DFT results

Within DFT (r2SCAN), Sc6Sn2O (space group Fm-3m) is found to have a M_tot of 4.49 μB per formula unit.

Within DFT (r2SCAN), monoclinic Cs1 Te1 Tl1 (space group P2_1/m) is found to have a net magnetic moment of 0.00 μB/formula unit.

orthorhombic Al2 Hf1 O5 (space group Pbam) was studied in DFT (r2SCAN), where its M_tot equals 0.00 μB per formula unit.

tetragonal Al5 Cu1 W2 (space group P-4m2) was studied in DFT (r2SCAN), where its magnetic moment equals 0.00 μB/formula unit.

Within DFT (r2SCAN), cubic Ta1 W7 (space group Im-3m) is found to have a magnetic moment of 0.00 μB per formula unit.

orthorhombic Sc2 Si2 V1 (space group Immm) was studied in DFT (PBE), where its magnetic moment per formula unit equals 2.43 μB.

rhombohedral Cs1 Ge1 S4 Sc4 (space group R-3m) was studied in DFT (r2SCAN), where its total spin moment equals 0.00 μB/formula unit.

Within DFT (r2SCAN), Cu9O2(SeO3)4Cl6 (space group C2/m) is found to have a net moment per formula unit of 0.00 μB.

Zr2Rh2PbBi (space group P-4m2) was studied in DFT (r2SCAN), where its total magnetic moment per formula unit equals 0.00 μB.

Within DFT (r2SCAN), Na4SiO4 (space group Cmcm) is found to have a magnetic moment of 0.00 μB per formula unit.

orthorhombic Co2 Rh1 Ti6 (space group Immm) was studied in DFT (r2SCAN), where its total magnetic moment equals 0.32 μB per formula unit.

Within DFT (r2SCAN), YFe5 (space group I4mm) is found to have a magnetic moment per formula unit of 12.46 μB.

tetragonal Ba1 Cu2 O4 (space group P4/mnc) was studied in r²SCAN+rVV10, where its magnetic moment equals 0.00 μB/formula unit.

Within DFT (PBE), orthorhombic B6 Co2 Y1 (space group Cmmm) is found to have a net magnetic moment of 0.00 μB per formula unit.

Within r²SCAN+U, tetragonal F4 Fe1 Li2 (space group I4/mmm) is found to have a magnetic moment of 0.00 μB per formula unit.

tetragonal Cs1 K2 Mn1 O4 (space group I-42m) was studied in LDA+U (remark: other calculations of this phase find no net moment), where its total magnetic moment equals 2.0 μB/formula unit.

Within DFT (r2SCAN), beta-Ga2O3 (space group C2/m) is found to have a total magnetic moment of 0.00 μB per formula unit.

trigonal Er1 H2 K1 (space group P-3m1) was studied in DFT (PBE) (remark: another spin order may be lower), where its magnetic moment equals 2.28 μB/formula unit.

orthorhombic Ag2 F7 Mn1 Zn1 (space group Imma) was studied in DFT (r2SCAN) (remark: another spin order may be lower), where its net magnetic moment equals 4.00 μB per formula unit.

rhombohedral Al3 Cu1 Ti2 (space group R-3m) was studied in hybrid DFT (HSE06), where its total magnetic moment per formula unit equals 1.91 μB.

cubic Mg8 Rh4 Sr3 (space group Fm-3m) was studied in DFT (r2SCAN), where its total magnetic moment per formula unit equals 0.00 μB.

Within DFT (r2SCAN), Fe3PdN (space group Pm-3m) is found to have a magnetic moment of 8.78 μB per formula unit.

Within r²SCAN+rVV10, tetragonal As1 In1 (space group P4/nmm) is found to have a total magnetic moment of 0.00 μB/formula unit.

rhombohedral Fe1 Ni1 (space group R-3m) was studied in DFT-LDA, where its total spin moment per formula unit equals 3.14 μB.